PET-OMAD-S (machine-learned potential) predicts that BaMg2Bi2 (I4/mmm) has a cell volume V of 315.5 Å³, a number of atoms in the cell of 10 and a volume per atom of 31.55 Å³. SCAN predicts that ScPtBi (F-43m) has a volume of the conventional unit cell (12 atoms) of 267.3 Å³. r²SCAN+D4 gives TiV6O17 (No. 12) a unit cell volume (96 atoms) of 1236 Å³ and a volume per atom of 12.87 Å³. r²SCAN gives Ta4FeGe (No. 124) a volume of the conventional unit cell (Z = 2) of 196.0 Å³. PBE predicts that RbAgF3 (No. 140) has a unit cell volume of 348.3 Å³ and a number of atoms in the cell of 20. r²SCAN+rVV10 gives Pb7As6O21Cl2 (P63/m) a unit-cell volume of 1304 Å³, a number of atoms in the cell of 72 and a volume per atom of 18.11 Å³. r²SCAN predicts that LaYO2(O2) (No. 11) has a unit cell volume of 168.4 Å³ and a number of atoms in the cell of 12. r²SCAN predicts that Ca4AlTaO8 (P21/c) has a unit cell volume (28 atoms) of 345.0 Å³. r²SCAN predicts that Y5PdAl4 (No. 123) has a unit cell volume of 230.0 Å³ and a number of atoms in the cell of 10. MACE-MPA-0 (machine-learned potential) gives Zn4SSeTe2 (No. 156) a cell volume of 206.9 Å³ and a number of formula units Z of 1. PET-OMat-S (machine-learned potential) predicts that Hf2Pb (No. 139) has a unit cell volume (6 atoms) of 136.8 Å³ and a volume per atom of 22.81 Å³. HSE06 predicts that InAl2NAs2 (No. 8) has a unit cell volume (Z = 2) of 231.5 Å³. r²SCAN gives TaHfMo2P4 (No. 38) a conventional cell volume (Z = 2) of 249.5 Å³. r²SCAN predicts that Ba2AlAsO6 (Fm-3m) has a unit-cell volume of 472.8 Å³ and a number of formula units Z of 4. PBE+D3(BJ) gives InSbSe3 (No. 12) a conventional cell volume (20 atoms) of 511.1 Å³. MACE-MPA-0 (machine-learned potential) predicts that Ti4MgZnS8 (No. 216) has a unit cell volume of 1071 Å³ and a number of formula units Z of 4. PET-OMat-S+D3(BJ) (machine-learned potential) predicts that CH4N2Se (No. 26) has a unit-cell volume of 368.1 Å³ and a number of formula units Z of 4. r²SCAN gives K2C3O3N3H (No. 63) a conventional cell volume (48 atoms) of 593.8 Å³. PBE predicts that LiZn3 (No. 225) has a conventional cell volume (Z = 4) of 229.4 Å³. r²SCAN predicts that NaMnCl4 (No. 43) has a unit cell volume (48 atoms) of 1157 Å³. WC gives Ba2CuZn (No. 194) a cell volume V of 274.6 Å³ and a number of formula units Z of 2. r²SCAN gives Rh3Be2Si (No. 164) a unit cell volume (6 atoms) of 67.20 Å³. PET-OMat-S (machine-learned potential) gives FeCo3N (Pm-3m) a unit cell volume (Z = 1) of 52.01 Å³. r²SCAN predicts that Ba3Pt2AuAs3 (No. 189) has a conventional cell volume (Z = 1) of 239.6 Å³. r²SCAN+rVV10 gives RbKSn2O3 (No. 166) a unit cell volume (hexagonal axes, Z = 3) of 455.9 Å³. HSE06 predicts that GaAlNAs (No. 156) has a unit-cell volume (Z = 2) of 130.0 Å³. PET-OMat-S (machine-learned potential) gives TiTaSi2 (Pmc21) a conventional cell volume of 120.9 Å³ and a number of formula units Z of 2. r²SCAN gives Hf11Ga10 (I4/mmm) a unit cell volume (Z = 4) of 1555 Å³. r²SCAN predicts that wurtzite ZnS (No. 186) has a unit cell volume of 78.40 Å³ and a number of formula units Z of 2. PBEsol predicts that Zr5Tl (No. 189) has a unit cell volume of 133.6 Å³ and a number of atoms in the cell of 6. LDA predicts that MoV3O8 (C2/m) (remark: doubtful) has a unit cell volume (24 atoms) of 231.7 Å³. PBEsol predicts that TiTa2SiC4 (No. 160) has a conventional cell volume (hexagonal axes) of 242.9 Å³, a number of atoms in the cell of 24 and a volume per atom of 10.12 Å³.